DFT results

Compound & Symmetry & Functional & Remark & Result & experiment \\
\hline
trigonal K$_3$Zn$_2$SnF$_9$ & P$\bar{3}$m1, no. 164 & r2SCAN & - & in-plane (ab) hole effective mass 1.7 mₑ; c-axis hole effective mass 2.0 mₑ & - \\
triclinic C$_{15}$H$_8$ClFO$_2$ & P$\bar{1}$, no. 2 & r2SCAN+rVV10 & - & number of electrons in occupied 3p states per Cl atom 5.1; normalized first moment of the occupied Cl 3p projected density of states about the VBM -3.33 eV; number of electrons in occupied 2p states per F atom 5.3; normalized first moment of the occupied F 2p projected density of states about the VBM -5.96 eV & - \\
tetragonal BeGaAlSe$_4$ & I$\bar{4}$, no. 82 & B3LYP+SOC & - & compression modulus 47 GPa & - \\
triclinic Na$_2$Cu$_7$O$_2$(SeO$_3$)$_4$Cl$_4$ & P$\bar{1}$, no. 2 & r2SCAN+U & - & E above hull 0.0 meV/atom; ρ 4.11 g/cm3 & - \\
Y4FeZn & C2/c & r2SCAN & - & Fermi-level DOS projected onto Y 4d orbitals (per eV per Y atom) 0.66; Fermi-level DOS projected onto Fe 3d orbitals (per eV per Fe atom) 0.63; Fermi-level DOS projected onto Zn 3d orbitals (per eV per Zn atom) 0.008 & - \\
monoclinic ZnMnCr$_2$F$_8$ & C2/m, no. 12 & r2SCAN+U & - & depth of the other spin channel's band edge below the valence band maximum 1.90 eV; width of the fully spin-polarized energy window above the CBM 0.02 eV & - \\
face-centered cubic Au (111)/tetragonal AuI (001) & - & r2SCAN+rVV10 & this method failed a lab check: work of separation & work per unit area to separate the interface into two free surfaces 0.461 J m⁻² & - \\
triclinic MgVF$_6$ & P$\bar{1}$, no. 2 & r2SCAN+U & - & upper limit of the phonon spectrum 743 1/cm; frequency of the uppermost LO branch as q → 0 743 1/cm; mean phonon frequency 317 1/cm; first-moment Debye temperature 607 K; maximum phonon gap 47 1/cm; E$_{ZPE}$ 58.9 meV/atom & - \\
tetragonal DyCoGa$_5$ & P4/mmm, no. 123 & PBEsol & - & lattice parameter a 4.144 Å; c 6.698 Å & a = 4.216, c = 6.802 Å (HoCoGa5 type) \\
CsSc2F7 & Cmmm & r2SCAN & - & electron effective mass along the c axis 1.4 mₑ; effective mass of electrons along the crystallographic b axis 3.6 mₑ; electron effective mass along a 9.6 mₑ & - \\
tetragonal TlAlSe$_2$ & I4/mcm, no. 140 & r2SCAN+rVV10 & - & E above hull 0.0 meV/atom; atomization energy per atom 3.75 eV atom⁻¹; ρ 6.25 g/cm3; formation enthalpy with spin-orbit coupling -0.840 eV atom⁻¹ & - \\
cubic In$_3$GaO$_6$ & Ia$\bar{3}$, no. 206 & r2SCAN & - & upper limit of the phonon spectrum 646 1/cm; mean phonon frequency 338 1/cm; first-moment Debye temperature 648 K; maximum phonon gap 0 1/cm; E$_{ZPE}$ 62.8 meV/atom; mass-specific isochoric heat capacity at 298 K 0.384 J/g·K & - \\